Simulation summary

Within r2SCAN, Hf3Co4CuB2 (space group P4/mbm, No. 127) is found to have a crystal density of 11.37 g cm⁻³, a cohesive energy per atom of 5.82 eV atom⁻¹ and a total density of states (TDOS) at EF of 0.394 per eV per atom.

Within PBEsol, beta-SnF2 (space group P212121) is found to have a static dielectric constant of 18.0.

Within PBEsol, HfNbB2 (space group R-3m, No. 166) is found to have an E_f of -0.56 eV atom⁻¹.

Within PBEsol, CaAs2O6 (space group P-31m) is found to have a crystal density of 4.544 g cm⁻³, an average nearest-neighbor distance ⟨dNN⟩ of 1.909 Å, an a-axis lattice constant of 4.870 Å, a length of lattice vector c of 5.086 Å and an average nearest-neighbor distance at the 6-coordinate As site of 1.851 Å. Experimentally, it has a = 4.83, c = 5.08 Å (PbSb2O6 type).

Within PBEsol+DMFT at 600 K with a fixed double counting, paramagnetic, ScCo2Sn (space group Fm-3m) is found to have a DMFT spectral gap in the paramagnetic state of 0.0 eV, a correlation-induced mass enhancement calculated with DMFT of 2.1, a γ_DMFT per f.u. of 39.2 mJ/(mol K²), a largest equal-time local moment along one axis in DMFT of 1.44 μB and a DMFT long-time local moment along one axis in the paramagnetic state, maximum over sites of 0.5 μB.

GaP (under biaxial strain of +1% in the (001) plane, other dimensions fixed) was studied in PET-OMAD-S+D3(BJ) (machine-learned potential), where its E_strained − E_unstrained equals 2.227 meV per atom and its average of the two in-plane principal stresses (tension taken as positive) equals 1.790 GPa.

TiCCl4F4 (space group P-1) was studied in r2SCAN+rVV10, where its crystal density equals 2.42 g cm⁻³, its ΔE vs. competing phases equals 51 meV per atom and its cohesive energy per atom equals 4.07 eV atom⁻¹.

Au2CuIn (space group P3m1, No. 156) (keeping the Au2AgIn lattice) was studied in LDA, where its Fermi velocity averaged over the Fermi surface equals 9.730 10⁵ m/s.